At the r2SCAN with HSE06 band edges level, Va_Sr in α-strontium metasilicate (growth environment most conducive to this defect, lattice site 4c (0.25, 0.25, 0)) (remark: further charges may be stable) shows a formation energy at the VBM for charge state -1 of 5.98 eV and a formation energy at the VBM for charge state -2 of 8.41 eV. According to r2SCAN with HSE06 band edges, Va_Ta in M-terbium tantalate (under the most favorable growth conditions for the defect) has a formation energy at the VBM for charge state -5 of 17.70 eV. According to r2SCAN+rVV10 with HSE06 band edges, Cl_Se in Mg2P2Se6 (R-3) (under the most favorable growth conditions for the defect) has a formation energy at the VBM for charge state +1 of 0.34 eV, a formation energy at the VBM for charge state 0 of 1.39 eV and a formation energy at the VBM for charge state -1 of 2.75 eV. According to r2SCAN with HSE06 band edges, Ge on P's site in NaP (P212121) (site 4a at 0.15 0.18 0.12, in the growth that favours it most) has a formation energy at the VBM for charge state +1 of 0.73 eV, a formation energy at the VBM for charge state 0 of 0.83 eV and a formation energy at the VBM for charge state -1 of 1.47 eV. At the r2SCAN with HSE06 band edges level, interstitial Zn in MgZn4S5 (P3m1) (in the growth that favours it most) (remark: further charges may be stable) shows a formation energy at the VBM for charge state +1 of 0.81 eV and a formation energy at the VBM for charge state 0 of 2.84 eV. At the r2SCAN+rVV10 with HSE06 band edges level, N_Te in SSb2Te2 (R-3m) (under the most favorable growth conditions for the defect) shows a formation energy at the VBM for charge state 0 of 2.76 eV and a formation energy at the VBM for charge state -1 of 2.76 eV. According to r2SCAN with HSE06 band edges, As_Ti in titanium pyroarsenate (C2/c) (under the most favorable growth conditions for the defect) (remark: further charges may be stable) has a formation energy at the VBM for charge state +1 of -2.02 eV, a formation energy at the VBM for charge state 0 of 1.34 eV and a formation energy at the VBM for charge state -1 of 4.53 eV. At the r2SCAN with HSE06 band edges level, Ge_Al in t-aluminium fluoride (growth environment most conducive to this defect, lattice site 2c (0.25, 0.25, 0.09)) shows a formation energy at the VBM for charge state +1 of -4.40 eV and a formation energy at the VBM for charge state -1 of 7.28 eV. According to r2SCAN+rVV10 with HSE06 band edges, Mg_i in Mg3Se4Zn (P-43m) (under the most favorable growth conditions for the defect) has a formation energy at the VBM for charge state +2 of -1.95 eV and a formation energy at the VBM for charge state 0 of 3.68 eV. At the r2SCAN with HSE06 band edges level, F_O in barium zirconium borate (R-3) (under the most favorable growth conditions for the defect) shows a formation energy at the VBM for charge state +1 of -2.61 eV, a formation energy at the VBM for charge state 0 of 2.60 eV and a formation energy at the VBM for charge state -1 of 6.89 eV. At the r2SCAN with HSE06 band edges level, Zr on Sc's site in Sc2W3O12 (Pbcn) (in the growth that favours it most) (remark: further charges may be stable) shows a formation energy at the VBM for charge state +1 of -3.30 eV, a formation energy at the VBM for charge state 0 of 1.61 eV and a formation energy at the VBM for charge state -2 of 13.63 eV. At the r2SCAN with HSE06 band edges level, Al_Ti in Ga4O8Ti (C2/m) (under the most favorable growth conditions for the defect) (remark: further charges may be stable) shows a formation energy at the VBM for charge state -1 of 2.71 eV.